Calculated properties

Calculations on Zr₆FeBi₂ (P6̄2m) with DFT (PBEsol) yield a conventional cell volume (9 atoms) of 192.5 Å³. With DFT (PBE), we obtain for Bi₂CoAlO₆ (P4/mmm) a conventional cell volume (10 atoms) of 109.6 Å³. With MACE-MPA-0 (machine-learned potential), we obtain for LaCuIn (P6̄2m) a conventional cell volume of 214.5 Å³ and a number of atoms in the cell of 9. Calculations on RbCa₂Cl₅ (Immm) with hybrid DFT (HSE06) yield a conventional cell volume (Z = 2) of 443.5 Å³. With r2SCAN+rVV10, we obtain for In₃₁TcTe₁₆Se₃₂ (Cm) a conventional cell volume (160 atoms) of 5397 Å³. With DFT (r2SCAN), we obtain for Co₂NiBe₃ (P3̄m1) a conventional cell volume (6 atoms) of 51.18 Å³. With DFT (LDA), we obtain for Na₂GeBr₄ (Cmmm) a conventional cell volume (Z = 2) of 377.0 Å³. Calculations on Cu₈Ga (I4/mmm) with DFT (r2SCAN) yield a conventional cell volume (18 atoms) of 212.3 Å³. Calculations on VFe₃Co₄ (Im3̄m) with DFT (r2SCAN) yield a conventional cell volume of 185.4 Å³ and a number of atoms in the cell of 16. Calculations on Hg₂SSe (Cm) with DFT (PBEsol) yield a conventional cell volume of 653.9 Å³ and a number of formula units Z of 6. With MACE-MPA-0 (machine-learned potential), we obtain for 2H-AgCoO2 (P63/mmc) a conventional cell volume (8 atoms) of 92.08 Å³. With DFT (PBE), we obtain for Na₂Hg₂MnS₄ (P4₂/n) a conventional cell volume (Z = 2) of 534.6 Å³.